DFT results

Ni4B3 (Pnma) was studied in r2SCAN, where its total magnetic moment per formula unit equals 0.00 μB.

Within r2SCAN+rVV10, Ni2PtCo3Fe2 (Cmmm) (remark: another spin order may be lower) is found to have a total spin moment of 13.23 μB per formula unit.

Within r2SCAN, NiCo3Si8 (Pm-3m) is found to have a total spin moment of 0.00 μB/formula unit.

PdCdTeO6 (P-31c) was studied in r2SCAN+rVV10, where its magnetic moment per formula unit equals 0.00 μB.

V2IrO5 (Pm) was studied in r2SCAN+U (remark: the magnetic order is undecided), where its magnetic moment per formula unit equals 0.42 μB.

Within r2SCAN+rVV10, Be2P2Se6 (R-3) is found to have a total spin moment of 0.00 μB/formula unit.

Within HSEsol, cubic potassium trichlorostannate is found to have a total spin moment of 0.00 μB/formula unit.

Within r2SCAN+U, PdCu2SrO4 (Ama2) is found to have a total magnetization of 0.00 μB per formula unit.

Within r2SCANh, Al7Ag8BO16 (P1) is found to have a magnetic moment of 0.00 μB/formula unit.

PbNi2I3Cl3 (P3) was studied in r2SCAN+rVV10, where its magnetic moment per formula unit equals 0.00 μB.

Pt3Co (C2/m) was studied in r2SCAN, where its magnetic moment equals 3.11 μB/formula unit.

Within LDA, Co2SrGe2 (I4/mmm) is found to have a magnetic moment of 0.00 μB per formula unit.

Within r2SCAN+rVV10, K3Bi7Se12 (P-3) is found to have a net magnetisation per formula unit of 0.00 μ_B.

potassium tetrachloroborate (Ama2) was studied in PBE, where its magnetic moment equals 0.00 μB per formula unit.

Within r2SCAN, L12 PtCo3 is found to have a total magnetic moment of 6.41 μB per formula unit.

Within HSE06, Fe3Pt (R-3m) is found to have a net magnetic moment of 9.33 μB/formula unit.